DFT results

According to r²SCAN + spin-orbit coupling, hole carriers in BiCsO<sub>2</sub> (space group C2/c, monoclinic) has a highest power factor over relaxation time (300 K) of 13 ×10¹⁰ W/(m K² s), a highest power factor over relaxation time (600 K) of 23 ×10¹⁰ W/(m K² s) and a highest power factor over relaxation time (900 K) of 27 ×10¹⁰ W/(m K² s).
According to r2SCAN meta-GGA, the (110) surface of RuRh2Pd (space group P4/mmm) (7.6 Å film) has a mean distance to the nearest neighbour of 2.584 Å, a distance between the film's outermost nuclei of 5.806 Å and a shortest distance between two atoms of 2.529 Å.
At the r²SCAN + spin-orbit coupling level, free carriers (electrons) in GeMg<sub>2</sub>P<sub>4</sub>Sn (space group I-4, tetragonal) shows a highest power factor over relaxation time (300 K) of 15 ×10¹⁰ W/(m K² s), a highest power factor over relaxation time (600 K) of 48 ×10¹⁰ W/(m K² s) and a highest power factor over relaxation time (900 K) of 80 ×10¹⁰ W/(m K² s).
At the r2SCAN meta-GGA level, AgMg<sub>8</sub>Sc<sub>2</sub> (space group P4/mmm, tetragonal) shows a permittivity at 633 nm (ε1) of -5.8 and a permittivity at 633 nm (ε2) of 16.
At the r2SCAN meta-GGA level, BiNb on amorphous HfO2 (remark: a learned potential made the glass; this method failed a lab check: effective work function on HfO₂) shows an effective work function of 4.370 eV.
According to HSE06 hybrid DFT, Fe<sub>2</sub>In<sub>2</sub>O<sub>7</sub> (space group Fd-3m, cubic) has a computed gap of one spin of 2.21 eV.
According to HSE06 hybrid DFT, vimsite (calcium metaborate dihydrate) has a computed band gap of 7.59 eV.
At the DFT (PBEsol) level, InTi<sub>3</sub>Zn<sub>2</sub> (space group P4/mmm, tetragonal) shows an elastic constant C33 of 163.8 GPa, an elastic constant C44 of 95.31 GPa, a Drude plasma energy (mean over directions) of 3.869 eV, a Drude plasma energy (in the basal plane) of 4.212 eV, a Drude plasma energy (along c) of 3.071 eV and a resistivity times mean free path, ρλ (mean over directions) of 10.80 10⁻¹⁶ Ω m².